DFT results

- chalcopyrite AgGaS2 in I-42d: DD-RSH-CAM with spin-orbit coupling theoretical DD-RSH-CAM minimum direct gap minus fundamental gap 0.00 eV
- Y$_2$TeS$_2$ in Immm: DD-RSH-CAM with spin-orbit coupling theoretical DD-RSH-CAM minimum direct gap minus fundamental gap 0.37 eV
- ordered BeTe$_{0.75}$Se$_{0.25}$ in P$\bar{4}$m2: DD-RSH-CAM with spin-orbit coupling theoretical DD-RSH-CAM minimum direct gap minus fundamental gap 0.00 eV
- Tl$_2$TiO$_3$ in Pnma: DD-RSH-CAM with spin-orbit coupling theoretical DD-RSH-CAM minimum direct gap minus fundamental gap 0.07 eV
- ordered Ga$_{0.25}$Al$_{0.75}$P in P$\bar{4}$3m: DD-RSH-CAM with spin-orbit coupling theoretical DD-RSH-CAM minimum direct gap minus fundamental gap 0.00 eV
- InGaN2 in Pmc21: DD-RSH-CAM with spin-orbit coupling theoretical DD-RSH-CAM minimum direct gap minus fundamental gap 0.00 eV
- NaSn$_2$I$_5$ in Cmcm: DD-RSH-CAM with spin-orbit coupling theoretical DD-RSH-CAM minimum direct gap minus fundamental gap 0.00 eV
- wurtzite GaN in P63mc: DD-RSH-CAM with spin-orbit coupling theoretical DD-RSH-CAM minimum direct gap minus fundamental gap 0.00 eV
- ordered Cd$_{0.5}$Zn$_{0.5}$S in P$\bar{4}$m2: DD-RSH-CAM with spin-orbit coupling theoretical DD-RSH-CAM minimum direct gap minus fundamental gap 0.00 eV